When Ti4HfRuC2N4 (C2, #5) is calculated with r²SCAN+SOC (remark: doubtful: it includes the strain energy of another functional's geometry), the energy of mixing from Ti2HfCN2 and Ti2RuCN2 in the Imm2 structure is 48.20 meV/atom.